Calculated properties

formula, symmetry, case, theory, result
Rb6H5Cl, C2/m, -, r2SCAN+rVV10, isochoric heat capacity (50 K) 121 J/(mol K); isochoric heat capacity (100 K) 161 J/(mol K); isochoric heat capacity (200 K) 209 J/(mol K); isochoric heat capacity (298 K) 244 J/(mol K); isochoric heat capacity (600 K) 282 J/(mol K); isochoric heat capacity (1000 K) 293 J/(mol K)
Cs2HgSnTe4, I-42m, -, PBEsol, lowest optical phonon at the zone centre (negative if imaginary) 26.61 cm⁻¹; mean linear thermal expansion coefficient at 300 K 27.94 10⁻⁶/K; thermal expansion coefficient across the c axis at 300 K 33.32 10⁻⁶/K; thermal expansion coefficient along the c axis at 300 K 17.19 10⁻⁶/K; mean Grüneisen parameter at 300 K 1.264; heat capacity at constant pressure at 300 K 202.56 J/(mol K)
Y4HfIn5, P4/mmm, -, r2SCAN, energy above hull 77 meV/atom; cohesive energy 3.97 eV/atom; states at Fermi level 0.44 per eV per atom; unenhanced Sommerfeld coefficient 10.4 mJ/(mol K²); density 7.22 g/cm³; formation energy with spin-orbit coupling -0.491 eV/atom
Zn3BN3, P63/m, -, "PET-MAD, harmonic, at constant volume, on a structure that the potential relaxed and DFT didn't", harmonic heat capacity at 298 K by a learned potential 119.0 J/(mol K)
LaCe2Pd4Si4, Immm, -, r2SCAN, energy above hull 0.0 meV/atom; cohesive energy 5.23 eV/atom; states at Fermi level 0.72 per eV per atom; unenhanced Sommerfeld coefficient 18.6 mJ/(mol K²); density 7.19 g/cm³
ScNi2B2C, I4/mmm, -, PBEsol+DMFT, electronic heat capacity coefficient γ 9.990 mJ/(mol K²)
MnFe, P-6m2, -, r2SCAN, entropy at 298.15 K 49.70 J/(mol K)
Np2CmO6, P-3m1, -, r2SCAN, energy above hull 21 meV/atom; cohesive energy 6.83 eV/atom; states at Fermi level 0.60 per eV per atom; unenhanced Sommerfeld coefficient 1.70 ×10⁻⁴ k_B/K per atom; density 11.32 g/cm³; net moment 12 μB per formula unit
InAl5As6, C222, -, PET-OMAD-S (machine-learned potential), lowest optical phonon at the zone centre (negative if imaginary) 58.86 cm⁻¹; mean linear thermal expansion coefficient at 300 K 4.206 10⁻⁶/K; mean Grüneisen parameter at 300 K 0.521; heat capacity at constant pressure at 300 K 270.0 J/(mol K); entropy at 298.15 K 360.6 J/(mol K)
Zr6NiC4, Cmcm, -, r2SCAN, energy above hull 11 meV/atom; cohesive energy 7.15 eV/atom; states at Fermi level 0.29 per eV per atom; unenhanced Sommerfeld coefficient 7.6 mJ/(mol K²); density 6.67 g/cm³
SrZnAsO, P-3m1, -, r2SCAN, vibrational entropy (50 K) 10.8 J/(mol K); vibrational entropy (100 K) 38.0 J/(mol K); vibrational entropy (200 K) 86.0 J/(mol K); vibrational entropy (298 K) 120.8 J/(mol K); vibrational entropy (600 K) 187.2 J/(mol K); vibrational entropy (1000 K) 237.2 J/(mol K)
Ca2Rh5AlB2, P4/mbm, -, r2SCAN, energy above hull 4 meV/atom; cohesive energy 5.46 eV/atom; states at Fermi level 0.29 per eV per atom; unenhanced Sommerfeld coefficient 6.9 mJ/(mol K²); density 7.75 g/cm³
Ti2Ga5, P4/mbm, "(100) surface plane, 4.5 Å thick film", PBEsol+DMFT, electronic heat capacity coefficient γ 33.299 mJ/(mol K²)
Mg2Ni2Cu, P4/mbm, -, r2SCAN, energy above hull 97 meV/atom; cohesive energy 3.37 eV/atom; states at Fermi level 0.25 per eV per atom; unenhanced Sommerfeld coefficient 3.00 mJ/(mol K²); density 5.35 g/cm³
Pd2CuAu, R-3m, -, r2SCAN, energy above hull 45 meV/atom; cohesive energy 3.95 eV/atom; states at Fermi level 0.51 per eV per atom; unenhanced Sommerfeld coefficient 4.84 mJ/(mol K²); density 13.25 g/cm³; formation energy with spin-orbit coupling -0.077 eV/atom
Ca4NiO6, R-3c, -, r2SCAN+U, vibrational entropy (50 K) 7 J/(mol K); vibrational entropy (100 K) 37 J/(mol K); vibrational entropy (200 K) 123 J/(mol K); vibrational entropy (298 K) 201 J/(mol K); vibrational entropy (600 K) 371 J/(mol K); vibrational entropy (1000 K) 505 J/(mol K)